formula	symmetry	system	functional	remark	result
ZrPd	P4/nmm	-	MS-B86bl	doubtful	mean carrier speed at the Fermi energy 2.872 10⁵ m/s
Sn2CaSb	P4/mmm	(001) in-plane biaxial strain of -3%	LDA	doubtful	mean carrier speed at the Fermi energy 8.154 10⁵ m/s; strain energy 13.74 meV/atom
BiIn	P-6m2	uniaxially strained by -2% along [0001]	r2SCAN	-	mean carrier speed at the Fermi energy 10.13 10⁵ m/s
Rh2WMg	P4/mmm	(100) in-plane biaxial strain of +4.5%	LDA	doubtful	mean carrier speed at the Fermi energy 4.575 10⁵ m/s
Al	P6/mmm	-	HSE03	doubtful	mean carrier speed at the Fermi energy 15.80 10⁵ m/s
Ga2AgV	P4/mmm	-	HISS+SOC	doubtful	mean carrier speed at the Fermi energy 4.352 10⁵ m/s
TiSe	P6_3/mmc	-	PBEsol	doubtful	mean carrier speed at the Fermi energy 2.528 10⁵ m/s